## Mn2CrSbO6 in P21/c, (001) surface, ending in 2 O over CrSb, from the bulk band edges
r²SCAN+U results
surface electron affinity: 3.33 eV

## BiO(IO3) in Pca21
HSE06, corrected for spin-orbit coupling results
calculated electronic band gap: 3.50 eV
observed: optical gap = 3.17 eV (powder, indirect, hydrothermal 72 h, 52 nm crystallites, diffuse reflectance Tauc plot)

## a-Si<sub>40</sub>N<sub>40</sub>O<sub>20</sub>, point defect F<sub>O</sub>, mean over sites, Fermi level at the valence band's top, against F2 molecules and O2 molecules
HSE06 results
remark: this method failed its lab check in oxides; a learned potential made the glass
ΔE<sub>f</sub> (charge state +1): -0.86 eV
ΔE<sub>f</sub> (charge state 0): 2.18 eV

## Ag3 Mn1 in I4/mmm, on the lattice of MnPd3
PBEsol results
net spin moment: 1.02 μ_B/atom

## Ba1 Bi1 F1 Mg1 in P4/nmm, -1% biaxial strain in the (001) plane
PET-MAD-S 1.6 (machine-learned potential) results
mean atomic volume: 26.7 A^3/atom

## rhombohedral YOF in R-3m, point defect Mo<sub>i</sub>
HSE06 results
remark: further charges may be stable
E(3+/2+) - E<sub>VBM</sub>: 2.20 eV
E<sub>CBM</sub> - E(3+/2+): 4.44 eV
E(2+/1+) - E<sub>VBM</sub>: 4.14 eV
E<sub>CBM</sub> - E(2+/1+): 2.51 eV
E(1+/0) - E<sub>VBM</sub>: 5.51 eV
E<sub>CBM</sub> - E(1+/0): 1.14 eV

## a-Al<sub>40</sub>O<sub>60</sub>, point defect Fe<sub>i</sub>
HSE06 results
remark: this method failed its lab check; a learned potential made the glass
σ[ε(+3/+2)] over sites, level referenced to the VBM: 0.36 eV
σ[ε(+2/+1)] over sites, level referenced to the VBM: 0.52 eV
σ[ε(+1/0)] over sites, level referenced to the VBM: 0.37 eV

## monolayer PtS2 on Mg(0001)
r²SCAN+rVV10 results
remark: the sheet didn't stay whole
work per unit area to rigidly separate the interface: 1.32 J/m²
height of the monolayer above the substrate surface: 2.10 Å
WF of the contact: 3.74 eV

## (010)-oriented Ag2 Au1 Ba4 surface in C2/m, 12.0 Å film
r2SCAN results
surface energy per unit area: 0.48 J/m²

## cubic TiS2 in Fd-3m
GFN1-xTB (tight binding) results
calculated E<sub>g</sub>^dir: 0.274 eV

## Co<sub>60</sub>Ni<sub>12</sub>B<sub>28</sub> metallic glass
r2SCAN results
remark: a learned potential made the glass
density d: 8.13 g/cc

## NpO2(NO3)2·3H2O in P-1
r²SCAN+rVV10 results
magnitude of m<sub>s</sub>(Np) with SOC: 0.73 μ_B
net spin magnetisation including spin-orbit coupling: 0.93 μB per formula unit

## InAl(BO3)2 in R-3, at 300 K
r2SCAN results
frequency ω at which the normalized cumulative κ<sub>L</sub> reaches 50%: 91 cm⁻¹
frequency ω at which the normalized cumulative κ<sub>L</sub> reaches 90%: 305 cm⁻¹

## MnFe3Al4 in P4/mmm
r2SCAN results
ρ<sub>calc</sub>: 5.27 g/cc
energy relative to competing phases: 6 meV per atom
crystal binding energy relative to isolated atoms: 4.21 eV/atom
density of states at the Fermi energy: 0.40 per eV per atom

## Mn1 O6 Pd2 in Pnnm
r²SCAN shifted to the HSE06 gap results
calculated blueshift of the absorption onset from the bandgap: 0.28 eV
direct optical absorption onset E<sub>onset</sub> at 10 μm⁻¹: 1.78 eV
direct absorption coefficient at 589 nm: 27 per μm
ideal solar conversion efficiency of a 0.5 micron thick PV cell without phonon-assisted absorption: 27.4 %

## Br1 Cu1 Se3 in Pmna
r2SCAN results
average QTAIM charge of Cu: 0.50 e
average QTAIM charge of Se: 0.02 e
average QTAIM charge of Br: -0.58 e